[r2SCAN+rVV10] C11H12N4 (space group C2/c, no. 15): conventional cell volume (Z = 4) = 980.6 Å³
[r2SCAN] Te4Zr (space group P4/mcc, no. 124): conventional cell volume = 326.0 Å³, number of atoms in the cell = 10, volume per atom = 32.60 Å³
[MACE-MPA-0 (machine-learned potential)] NbCd3 (space group Pm-3m): conventional cell volume (4 atoms) = 78.16 Å³
[PET-OMat-S (machine-learned potential)] NbO4V (space group Pmma, no. 51): conventional cell volume = 229.0 Å³, number of atoms in the cell = 12
[r2SCAN] Ba2O6RuSr (space group I4/m, no. 87) (remark: not the ground state): conventional cell volume = 310.3 Å³, number of formula units Z = 2, volume per atom = 15.52 Å³
[HSE06] ordered ZnSe0.5S0.5 (space group P-4m2, no. 115): conventional cell volume (4 atoms) = 86.04 Å³, volume per atom = 21.51 Å³
[r2SCAN+D4] AgBiP2S6 (space group P-1, no. 2): conventional cell volume = 441.2 Å³, number of atoms in the cell = 20, volume per atom = 22.06 Å³
[r2SCAN+rVV10] NbS5W (space group Pm, no. 6): conventional cell volume (Z = 6) = 845.0 Å³
[r2SCAN] IrO6Sc2Sr (space group Pmc21, no. 26): conventional cell volume = 998.4 Å³, number of formula units Z = 8
[r2SCAN] CrRh2 (space group Pnma, no. 62): conventional cell volume = 155.0 Å³, number of formula units Z = 4
[r2SCAN] CdZn4S5 (space group R3m): conventional cell volume (hexagonal axes, 30 atoms) = 619.5 Å³
[PBEsol] Li2HgBr4 (space group I-4): conventional cell volume (Z = 2) = 396.2 Å³
[HSE06] AgCdCuSiTe4 (space group I-4, no. 82): conventional cell volume = 478.1 Å³, number of atoms in the cell = 16, volume per atom = 29.88 Å³
[r2SCAN] YPt2O4 (space group I41/a): conventional cell volume = 336.8 Å³, number of formula units Z = 4
[SevenNet-0 (machine-learned potential)] AsS4SeZr4 (space group Cm, no. 8): conventional cell volume = 446.9 Å³, number of atoms in the cell = 20
[r2SCAN] Sm2CoGa8 (space group P4/mmm): conventional cell volume = 201.1 Å³, number of atoms in the cell = 11